DFT results

Formula; Space group; Theory; Result
KAuZrTe2Se; P21/m; r2SCAN+rVV10; "electrons per atom (filled shells, K 3p) 6.0; band centre from the valence band top (filled shells, K 3p) -14.77 eV; electrons per atom (filled shells, Au 5d) 9.7; band centre from the valence band top (filled shells, Au 5d) -4.91 eV; electrons per atom (filled shells, Zr 4d) 2.8; band centre from the valence band top (filled shells, Zr 4d) -3.42 eV"
LiFeVSe3; P21/m; r2SCAN; "electrons per atom (filled shells, Fe 3d) 6.5; band centre from the Fermi level (filled shells, Fe 3d) -3.22 eV; electrons per atom (filled shells, V 3d) 3.7; band centre from the Fermi level (filled shells, V 3d) -1.90 eV; electrons per atom (filled shells, Se 4p) 4.7; band centre from the Fermi level (filled shells, Se 4p) -3.22 eV"
Ra2YUO6; I4/m; r2SCAN+U; "electrons per atom (filled shells, Y 4d) 1.3; band centre from the valence band top (filled shells, Y 4d) -3.41 eV; electrons per atom (filled shells, U 6d) 1.8; band centre from the valence band top (filled shells, U 6d) -3.79 eV; electrons per atom (filled shells, U 5f) 2.6; band centre from the valence band top (filled shells, U 5f) -1.60 eV"
Bi2MgZrO6; R3; r2SCAN; "electrons per atom (filled shells, O 2p) 5.1; band centre from the valence band top (filled shells, O 2p) -2.25 eV"